First-principles data

We ran r2SCAN on tetragonal Ti3Ni4Bi4 (I-42m, #121) and found that its average LO phonon energy is 31 meV.
We ran r2SCAN+rVV10 and r2SCAN on defect chalcopyrite cadmium indium telluride (I-4, #82) and found that its average LO phonon energy is 19 meV.
When NiGeSe3 (C2/m) is calculated with r2SCAN+rVV10 and r2SCAN, the average LO phonon energy is 28 meV.
When YAl2N3 (Cmc21) is calculated with r2SCAN, the average LO phonon energy is 77 meV.
We ran r2SCAN+rVV10 and r2SCAN on orthorhombic Cs2Te2 (Pbam, #55) and found that its average LO phonon energy is 11 meV.
We ran r2SCAN+rVV10 and r2SCAN on Mg5TeSe4 (P3m1) and found that its average LO phonon energy is 41 meV.
We ran r2SCAN on orthorhombic dicalcium germanate (Fddd, #70) and found that its average LO phonon energy is 64 meV.